Calculated properties

r2SCAN run on Y5Ir2Au (I4/mcm) finished: shear modulus = 21.5 GPa, Young's modulus = 58.9 GPa, Poisson ratio = 0.37, density = 8.71 g/cm³, hydrostatic bulk modulus = 75.7 GPa, universal anisotropy index = 0.22
r2SCAN run on calcium palladium germanide CaPd5Ge2 (Immm) finished: shear modulus = 44 GPa, Young's modulus = 117 GPa
r2SCAN+rVV10 run on yttrium aluminum nitride Y6Al2N (Fm-3m) finished: shear modulus = 46 GPa, Young's modulus = 112 GPa
r2SCAN run on titanium molybdenum nitride TiMoN (P4/nmm) finished: shear modulus = 136 GPa, Young's modulus = 347 GPa, Poisson ratio = 0.28, density = 7.41 g/cm³, hydrostatic bulk modulus = 258 GPa, universal anisotropy index = 0.20
r2SCAN run on cobalt (Co) (Fm-3m) finished: shear modulus = 107 GPa, Young's modulus = 276 GPa [observed: Young's modulus 199.7 GPa (β (fcc), 298 K); Co (P63/mmc): shear modulus 77 GPa (polycrystal, 298 K)]
r2SCAN run on Zr5Sb3S (P63/mcm) finished: shear modulus = 57.8 GPa, Young's modulus = 150 GPa, Poisson ratio = 0.30, density = 7.51 g/cm³, hydrostatic bulk modulus = 121 GPa, universal anisotropy index = 0.15
r2SCAN run on Y3Pt2Ga9 intermetallic (Immm) finished: shear modulus = 59.7 GPa, Young's modulus = 149 GPa, Poisson ratio = 0.25, density = 8.33 g/cm³, hydrostatic bulk modulus = 97.6 GPa, universal anisotropy index = 0.40
r2SCAN run on SmTi4N6 (Cmcm) finished: shear modulus = 156 GPa, Young's modulus = 384 GPa
r2SCAN run on NaYMgWO6 (Pc) finished: shear modulus = 78 GPa, Young's modulus = 198 GPa
r2SCAN run on La3IrIn intermetallic (P21/m) finished: shear modulus = 14.6 GPa, Young's modulus = 39.2 GPa, Poisson ratio = 0.34, density = 7.69 g/cm³, hydrostatic bulk modulus = 40.8 GPa, universal anisotropy index = 1.2
r2SCAN run on Si3O6I (C2/m) finished: shear modulus = 21 GPa, Young's modulus = 57 GPa
r2SCAN run on CaY4AgAlBi (P4/mbm) finished: shear modulus = 29 GPa, Young's modulus = 74 GPa